Q: What does HSE06 give for MgZnO2 (space group R-3m)?
A: The ion-clamped dielectric constant is 3.58, the refractive index is 1.89, the birefringence Δn is 0.015, the normal-incidence reflectivity from ε∞ is 0.095 and the optical polarizability is 4.20 Å³ per formula unit.

Task: estimate the GGA-PBEsol result for Se substituting for Sb (next to 3 Ca, 1 Hf and 2 Zr) in Ca2HfZrSb4 (space group P2/m) (1 in 16).
Answer: DOS near EF (about ±0.4 eV) 0.298 states/eV per atom

Task: estimate the r2SCAN with HSE06 band edges result for Ta on top of Si(110).
Answer: n-type Schottky barrier 0.459 eV and p-type Schottky barrier 0.660 eV
In the lab, Ta on Si shows a Schottky barrier for electrons of 0.59 eV (n-type, approximate typical value, thin silicide layer forms at interface).

Q: What does r²SCAN give for Sr₂YBiO₆ (space group #148)?
A: The basal-plane hole effective mass is 2.8 m₀ and the m*h,∥c is 2.4 m₀.

Q: What does r2SCAN+U+rVV10 give for Tl₂PbMnBr₆ (space group #148)?
A: The me* in the ab plane is 0.78 m₀ and the electron effective mass along the c axis is 0.64 m₀.

Q: What does v2-sregTM give for 8H-SiC (space group #186)?
A: The calculated Eg^dir is 2.925 eV.
Experiment gives SiC (3C, F-43m) a smallest direct gap of 6.0 eV (298 K).

Task: estimate the r²SCAN result for AgHg₂GaS₄ (space group #121).
Answer: m*_DOS (electrons) 0.092 m₀, conduction band effective density of states Nc at 300 K 7e+17 per cm³, ΔE to next CB 2.99 eV, hole effective mass 1.1 m₀, hole density-of-states effective mass 2.1 m₀ and effective valence band density of states (300 K) 7.5e+19 per cm³

Q: What does r²SCAN give for Ta (space group #223)?
A: The volume-normalized absorption cross section of a small nanosphere in water (400–700 nm) is 13 μm²/μm³ and the volume-normalized absorption cross section of a small nanosphere in water (700–1350 nm) is 3.6 μm²/μm³.